[r2SCAN] VIr5 (space group Cmmm): plasma frequency ω_p = 5.82 eV, root mean square (RMS) electron velocity on the Fermi surface = 5.70 ×10⁵ m/s, interconnect figure of merit ρλ = 9.12 ×10⁻¹⁶ Ω m², lowest plasma frequency ω_p = 4.44 eV, maximum plasma energy ħω_p = 6.68 eV, ρ_0λ along the best axis = 7.21 ×10⁻¹⁶ Ω m²
[r2SCAN] Y6Mg23Sb (space group Fm-3m): volume-normalised absorption cross-section of a small spherical particle in water over 400–700 nm = 16 μm²/μm³, volume-normalised absorption cross-section of a small spherical particle in water over 700–1350 nm = 4.4 μm²/μm³
[r2SCAN+rVV10] PbBiBS4 (space group P2_1): V_zz(B) = 2.74 ×10²¹ V/m², η of the EFG at B = 0.05, unsigned quadrupole coupling constant (QCC) of B = 2.69 MHz, B NQR frequency ν_NQR (highest line) = 1.34 MHz
[r2SCAN with spin–orbit coupling] KB21H18 (space group C2), electrons: 600 K Seebeck coefficient when doped to 1e+18 carriers per cubic centimeter = -733 μV/K, 600 K Seebeck coefficient when doped to 1e+19 carriers per cubic centimeter = -534 μV/K, 600 K Seebeck coefficient when doped to 1e+20 carriers per cubic centimeter = -336 μV/K, 600 K Seebeck coefficient when doped to 1e+21 carriers per cubic centimeter = -133 μV/K
[rVV10] Cd3S2Te (space group Cm), Cd-site In (next to 3 S and 1 Te), 1 in 15: calculated energy gap between occupied and unoccupied states = 0.000 eV
[HSE06 with spin–orbit coupling] Sr2Bi3 (space group Pnna): intrinsic conductivity per unit relaxation time (σ/τ) at T = 300 K = 130 ×10¹⁸ per Ω m s, intrinsic conductivity per unit relaxation time (σ/τ) at T = 600 K = 130 ×10¹⁸ per Ω m s, intrinsic conductivity per unit relaxation time (σ/τ) at T = 900 K = 130 ×10¹⁸ per Ω m s
[r2SCAN with HSE06 band edges] Cu2MgSiSe2S2 (space group Fmm2), Mg-site vanadium, in the growth that favours it most (remark: further charges may be stable): formation energy at the VBM for charge state +2 = 1.01 eV, formation energy at the VBM for charge state +1 = 0.46 eV, formation energy at the VBM for charge state 0 = 1.10 eV, formation energy at the VBM for charge state -1 = 3.49 eV, formation energy at the VBM for charge state -2 = 6.50 eV, formation energy at the VBM for charge state -3 = 8.85 eV
[r2SCAN+rVV10] CdZn3S4 (space group Pmn2_1): net magnetization = 0.00 μB per atom
[r2SCAN] Ti3V2Si3 (space group P6_3/mcm): Ti 3d partial density of states at the Fermi level per eV per Ti atom = 0.66, V 3d partial density of states at the Fermi level per eV per V atom = 0.60, Si 3p partial density of states at the Fermi level per eV per Si atom = 0.045
[r2SCAN] Hf2Ni2Zn (space group P4/mbm): elastic shear modulus = 53.4 GPa, tensile modulus = 143 GPa, Poisson ratio = 0.34, mass density = 11.5 g/cm^3, K = 151 GPa, universal anisotropy index A^U = 0.28
[optB88-vdW] CaHfV2O8 (space group I-4m2), neutral vacant O site (site 1 of 2), 36-atom cell, from the pure elements (remark: doubtful: it includes the strain energy of another functional's geometry): formation energy E_f = 6.03 eV
[r2SCAN+rVV10] Pnma Ca2SiO4(100) with a C2/c Ta6S(001) overlayer: minimum atom–atom distance between film and substrate = 2.08 Å, interface dipole = 2.96 eV
[r2SCAN] ScAg4 (space group I4/mmm): electronic density of states at the Fermi level N(E_F) = 0.30 per eV per atom
[r2SCAN] ScTi2CrO6 (space group R3) (remark: doubtful): net magnetization = 0.10 μB per atom
[r2SCAN] Au2MnIn (space group P2/m): cell volume per atom = 18.3 Å3/atom
[HSE06] TaNbCo4Al2 (space group P4/mmm): net magnetization = 0.50 μB per atom
[r2SCAN] Ag2AsS2 (space group C2/m): plasma frequency ω_p = 2.32 eV, root mean square (RMS) electron velocity on the Fermi surface = 5.99 ×10⁵ m/s, interconnect figure of merit ρλ = 55.1 ×10⁻¹⁶ Ω m², lowest plasma frequency ω_p = 0.41 eV, maximum plasma energy ħω_p = 3.96 eV, ρ_0λ along the best axis = 18.9 ×10⁻¹⁶ Ω m²
[r2SCAN] CaNi12B6 (space group R-3m): electronic density of states at the Fermi level N(E_F) = 0.45 per eV per atom
[r2SCAN+U] MnVO4 (space group Pc): hole effective mass at 16 degrees from the direction perpendicular to the ab plane = 3.8 m_e, effective mass of holes in the b direction = 4.8 m_e, hole effective mass at 16 degrees from the crystallographic a direction = 5.8 m_e
[r2SCAN] CaIrZnSn (space group Amm2) (remark: metallic, and in good metals electrons carry most of the heat): B/G ratio = 2.22, longitudinal wave velocity = 3.61 km s⁻¹, shear sound velocity = 1.91 km s⁻¹, average elastic wave velocity v_m = 2.14 km s⁻¹, Debye temperature T_D = 232 K, minimum lattice contribution to the thermal conductivity = 0.55 W/mK
[r2SCAN] Ti8MnSn2 (space group Immm): formation energy per atom = -0.22 eV atom⁻¹
[r2SCAN] NiAuBi (space group F-43m): electronic density of states at the Fermi level N(E_F) = 0.43 per eV per atom
[r2SCAN] Y7Ge3N2 (space group Cmmm): interband contribution to ε_2 at 0.5 eV = 37, interband contribution to ε_2 at 0.75 eV = 26, interband contribution to ε_2 at 1 eV = 23, interband contribution to ε_2 at 1.25 eV = 17, interband contribution to ε_2 at 1.5 eV = 13, interband contribution to ε_2 at 2 eV = 11
[r2SCAN] Ni5Pd4 (space group I4/mmm): V_zz(Pd) = 0.10 ×10²¹ V/m², η of the EFG at Pd = 0.99, unsigned quadrupole coupling constant (QCC) of Pd = 1.62 MHz, Pd NQR frequency ν_NQR (highest line) = 0.429 MHz